Formula, Space group, System, Theory, Remark, Result
BaSrPuN3, C2/c, -, r²SCAN, -, plutonium site moment 2.89 Bohr magnetons
Mg2PdO4, Cmmm, "(110) surface, ending in half a plane of Mg over 2 O", r²SCAN, -, half the trace of the surface stress tensor (tensile positive) -1.1 N/m
LiCr2TiO6, P1, -, HSE06, -, max abs(m) in Cr atomic spheres 2.42 Bohr magnetons
LaPd6As, P4/mmm, -, r²SCAN, -, enthalpy of formation -0.47 eV per atom
AgCuF4, I4/mcm, -, r2SCAN+U, -, Fermi-level DOS projected onto Ag 4d orbitals (per eV per Ag atom) 1.89; Fermi-level DOS projected onto Cu 3d orbitals (per eV per Cu atom) 0.24; Fermi-level DOS projected onto F 2p orbitals (per eV per F atom) 0.38
Nb5Ru4Si4, I4/m, -, r²SCAN, -, DOS at the Fermi level 0.44 per eV per atom
Zr2Co2In, P4/mbm, (111) surface plane, r²SCAN, -, work function Φ 3.83 eV
VWSe4, P-6m2, -, r2SCAN+rVV10, -, DOS at EF with SOC 0.08 per eV per atom
SrNbF6, R-3m, -, r²SCAN, -, "highest phonon frequency ω_max 631 1/cm; average phonon wavenumber 224 1/cm; Debye temperature ΘD based on the mean phonon frequency ⟨ω⟩ 429 K; max. phononic bandgap width 20 1/cm; zero-point energy 41.6 meV/atom; constant-volume specific heat (Cv, 298 K) 0.595 J g⁻¹ K⁻¹"
Sr4CaZn, P4/mmm, "(101) surface plane, thickness t = 11.5 Å", WC, doubtful: it includes the strain energy of another functional's geometry, surface formation energy 0.58 J/m^2
CdCr2PaO8, I-4m2, -, r2SCAN+U shifted to the HSE06 gap, -, calculated onset energy in excess of the band gap Eg 0.64 eV; photon energy hν at the 10 per micron onset of direct absorption 2.66 eV; α at 589 nm (direct transitions only) 0.11 per μm; theoretical maximum power conversion efficiency of a 0.5 μm thick solar cell from direct absorption 9.8 %
pentlandite-type Co9Se8, -, "(111) surface plane, Co termination above Co and 4 Se and, on the other side, Co termination above 4 Se", r²SCAN, -, mean specific surface energy 0.68 J/m^2; mean direction-averaged surface stress (tensile positive) -1.3 N/m
LaPtGe, I41md, "(001) surface plane, half a plane of La termination above Ge", r²SCAN, -, work function Φ 2.53 eV
HfSH2, R3m, on the lattice of HfSeH2, HISS, without LO-TO splitting, highest optical phonon frequency at Γ 1445 1/cm
Cs3LiMn2Br9, P-3m1, -, r2SCAN+U+rVV10, -, Mn–Br nearest-neighbor distance 2.57 Å; Li–Br nearest-neighbor distance 2.72 Å; Cs–Br nearest-neighbor distance 3.73 Å
Nb2NiZn, P4/mmm, -, r²SCAN, "metallic, and in good metals electrons carry most of the heat", B/G 3.31; P-wave velocity VP 5.33 km/s; sound velocity vT (shear mode) 2.47 km/s; Debye velocity 2.78 km/s; Debye temperature (ΘD) 337 K; minimum lattice contribution to the thermal conductivity 0.94 W/(m K)
ScNiRu, Imma, -, r²SCAN, -, enthalpy of formation -0.45 eV per atom
LiTlS, P4/nmm, -, r2SCAN+rVV10, with spin-orbit coupling, E_hull (compound itself excluded from the hull) 42 meV/atom
BaIn2Ga, Amm2, "(010) surface plane, thickness t = 7.6 Å", HSEsol, -, work function Φ 3.57 eV
Al2V3Mo2, R-3m, -, HSE12s, -, calculated energy gap 0.00 eV
CaSc2Au3, P4/mmm, -, r2SCAN+rVV10, -, atomic volume 20.4 Å³ per atom
TiPt8, I4/mmm, -1% uniaxial strain along [110], PET-MAD-S 1.6 (machine-learned potential), -, E(ε) − E(0) 0.967 meV/atom; uniaxial tensile stress (negative in compression) -2.026 GPa
NdPdSn, P-62m, -, r²SCAN, -, DOS at the Fermi level 0.32 per eV per atom
perovskite-type LuRh3B, -, -, r²SCAN, -, Lu 5d electron count per atom (filled states) 1.9; normalized first moment of the occupied Lu 5d projected density of states about EF -2.72 eV; Lu 4f electron count per atom (filled states) 14; normalized first moment of the occupied Lu 4f projected density of states about EF -4.09 eV; Rh 4d electron count per atom (filled states) 8.3; normalized first moment of the occupied Rh 4d projected density of states about EF -2.64 eV